Sc3PbC (space group Pm-3m) by GGA-PBEsol => lowest zone-center optical phonon frequency (negative if imaginary) 126.3 cm^-1, α_V/3 (300 K) 8.635 ppm/K, Grüneisen γ(300 K) 1.365, heat capacity at 300 K under constant pressure 111.35 J/(mol K), entropy S at T = 298.15 K 137.30 J/(mol K)
ScIn2AlN4 (space group Cmmm) by GGA-PBEsol => lowest zone-center optical phonon frequency (negative if imaginary) 101.0 cm^-1, α_V/3 (300 K) 12.67 ppm/K, Grüneisen γ(300 K) 2.610, heat capacity at 300 K under constant pressure 164.64 J/(mol K), entropy S at T = 298.15 K 164.64 J/(mol K)